Simulation summary

When a Ga3Li4Si3O12Br sodalite(110) slab (terminated by half a layer of Li2Br over O, from the bulk band edges) is calculated with HSE06, the CBM depth below vacuum is 2.98 eV.
We ran r²SCAN+rVV10 on an ordered Mg0.25Cd0.75S(210) slab (#215) (terminated by Cd (out of MgCd) over half a layer of S, half a layer of Cd and 2 S, from the bulk band edges) and found that its CBM depth below vacuum is 4.04 eV.
When the (02-27) surface of Ba3Sc4O9 (R-3m) (ending in Ba3Sc4O9 over Ba3Sc4O9, from the bulk band edges) is calculated with HSE06, the CBM depth below vacuum is 0.23 eV.
We ran HSE06 on the (101) surface of Pr3NbO7 (Cmcm) (ending in half a plane of O over O and O, from the bulk band edges) (remark: 4f levels left out) and found that its CBM depth below vacuum is 2.69 eV.
We ran HSE06 on a FeSr2SbO6(100) slab (#87) (terminated by 2 O over Sr2FeSbO2, from the bulk band edges) and found that its CBM depth below vacuum is 3.70 eV.
When a ZrCu2Te2Se(20-1) slab (#12) (terminated by Se over Te, from the bulk band edges) is calculated with r²SCAN, the CBM depth below vacuum is 4.25 eV.
We ran HSE06 on the (110) surface of HgBeSe2 (I-42d) (ending in Se over HgBe, from the bulk band edges) and found that its CBM depth below vacuum is 4.19 eV.
We ran HSE06 on a substitutional vanadium impurity at the niobium site in a sheet of niobium oxydibromide (1 in 8) and found that its CBM depth below vacuum is 4.39 eV.
When a PdCuBiS3(100) slab (#19) (terminated by Bi over Cu, half a layer of S, Bi, 2 Pd, Cu and 6 S, from the bulk band edges) is calculated with r²SCAN, the CBM depth below vacuum is 3.03 eV.
When an YLa3O6(110) slab (#206) (terminated by LaO3 over 2 La, from the bulk band edges) is calculated with HSE06, the CBM depth below vacuum is 0.18 eV.
When the (010) surface of GeSi2 (P21/m) (7.8 Å film, hydrogen-capped) is calculated with HSE06, the CBM depth below vacuum is 3.17 eV.
When Bi_Sn (6-fold site) in a sheet of ditin trioxide (1 in 12) is calculated with r²SCAN (remark: doubtful), the CBM depth below vacuum is 5.59 eV.
We ran HSE06 on a 4M-yttrium selenide fluoride(012) slab (terminated by F over Se, from the bulk band edges) and found that its CBM depth below vacuum is 3.20 eV.
When an In2ScYN4(010) slab (#11) (6.6 Å film) is calculated with HSE06, the CBM depth below vacuum is 3.38 eV.
When a CsFe3Se2O6F6(10-12) slab (#164) (terminated by F over O, from the bulk band edges) is calculated with HSE06, the CBM depth below vacuum is 5.01 eV.
When the (111) surface of Ag2CuF4 (Cmmm) (ending in half a plane of Ag over F, from the bulk band edges) is calculated with r²SCAN, the CBM depth below vacuum is 5.30 eV.
When the (100) surface of Ni5O8 (C2/m) (4.5 Å film) is calculated with HSE06 (remark: not the ground state), the CBM depth below vacuum is 4.27 eV.
When a TlBa2PCl2(11-20) slab (#187) (6.7 Å film) is calculated with PBEsol, the CBM depth below vacuum is 2.57 eV.
We ran r²SCAN on a ScKSe2(11-20) slab (#160) (13.8 Å film) and found that its CBM depth below vacuum is 2.73 eV.
We ran r²SCAN on the (11-20) surface of CaIn2SnO6 (R3) (ending in O over O, O and CaIn2Sn, from the bulk band edges) and found that its CBM depth below vacuum is 4.58 eV.
When the (110) surface of HoVO4 (I41/amd) (7.5 Å film) is calculated with PBEsol, the CBM depth below vacuum is 5.95 eV.
When an ordered Mg0.8Cd0.2Te(11-20) slab (#160) (4.6 Å film) is calculated with PBEsol, the CBM depth below vacuum is 3.18 eV.
We ran HSE06 on a Nd(NH2SO3)3·2H2O(010) slab (#2) (terminated by 3 H over NH2O, O, N, O, H, HSO, O, S, O and NHSO, from the bulk band edges) (remark: 4f levels left out) and found that its CBM depth below vacuum is 0.61 eV.
When the (20-1) surface of NbBr4 (C2/m) (ending in 3 Br over Br, from the bulk band edges) is calculated with r²SCAN+rVV10, the CBM depth below vacuum is 5.32 eV.